According to r2SCAN meta-GGA, Ca3 Mg1 N6 Np2 (space group C2/m) has an energy above hull of 29 meV/atom, a cohesive energy of 5.18 eV/atom, a density of 6.84 g/cm³ and a formation energy with spin-orbit coupling of -1.416 eV/atom.
According to r²SCAN+rVV10, Ba1 Br8 In6 (space group P-3) has an energy above hull of 73 meV/atom, a cohesive energy of 3.03 eV/atom and a density of 4.94 g/cm³.
According to r²SCAN+rVV10, C8H20O4P2Se5 (space group P-1) has an energy above hull of 106 meV/atom, a cohesive energy of 3.98 eV/atom and a density of 2.26 g/cm³.
At the r²SCAN+rVV10 level, Cu1 Fr2 S4 V1 (space group Fddd) shows an energy above hull of 0.0 meV/atom, a density of 4.85 g/cm³ and a formation energy with spin-orbit coupling of -1.211 eV/atom.
At the r2SCAN meta-GGA level, B3 Ca4 Eu1 O10 (space group Cm) shows an energy above hull of 0.0 meV/atom, a cohesive energy of 6.33 eV/atom and a density of 3.71 g/cm³.
At the r²SCAN+rVV10 level, vacancy-ordered double perovskite Cs2SnCl6 shows an energy above hull of 0.0 meV/atom, a cohesive energy of 3.32 eV/atom, a density of 3.65 g/cm³ and a formation energy with spin-orbit coupling of -1.880 eV/atom.
At the r2SCAN meta-GGA level, Np1 O3 Tl1 (space group P4/mbm) shows an energy above hull of 43 meV/atom, a cohesive energy of 5.55 eV/atom, a density of 9.94 g/cm³ and a formation energy with spin-orbit coupling of -2.548 eV/atom.
At the r²SCAN+rVV10 level, Pb3HgI6Br2 (space group C2/m) shows an energy above hull of 59 meV/atom, a cohesive energy of 2.47 eV/atom, a density of 6.03 g/cm³ and a formation energy with spin-orbit coupling of -0.587 eV/atom.